Simulation summary

We ran r2SCAN+rVV10 on CsAsS₃ (C2/m) and found that its cell volume V (20 atoms) is 618.8 Å³. When PbRuO₃ (P2₁/m) is calculated with r2SCAN+D3(BJ), the cell volume V (10 atoms) is 130.7 Å³. We ran PBEsol on Mg₂PdH₄ (I4/mmm) and found that its volume of the unit cell (Z = 2) is 124.7 Å³. When Ba2ScTaO6 (P4/mmm) is calculated with SevenNet-l3i5 (machine-learned potential), the volume of the unit cell (10 atoms) is 144.6 Å³. When Sr₂H₂IBr (P4mm) is calculated with r2SCAN, the volume of the conventional unit cell is 146.1 Å³, the number of formula units Z is 1 and the volume per atom is 24.35 Å³. When CuAl₃PN₅ (P2₁) is calculated with r2SCAN, the cell volume (Z = 2) is 203.2 Å³ and the volume per atom is 10.16 Å³. When Na₃PSe₄ (Pmn2₁) is calculated with PBEsol, the conventional cell volume is 473.0 Å³, the number of atoms in the cell is 16 and the volume per atom is 29.56 Å³. We ran r2SCAN on Cs3RbAu2HCl (Pm) and found that its conventional cell volume is 335.5 Å³ and its number of formula units Z is 1. We ran r2SCAN on ScInS3 (Cmc21) and found that its conventional cell volume is 481.2 Å³ and its number of formula units Z is 4. When Ba₃PtIn₃ (C2/m) is calculated with r2SCAN, the unit cell volume (28 atoms) is 981.7 Å³. We ran PET-OMat-S (machine-learned potential) on Fe₂OsB₃ (R32) and found that its conventional cell volume (hexagonal axes, 18 atoms) is 162.1 Å³ and its volume per atom is 9.003 Å³. We ran PET-OMat-S (machine-learned potential) on GdTeSe₂O (P4/nmm) and found that its unit-cell volume is 229.9 Å³ and its number of formula units Z is 2.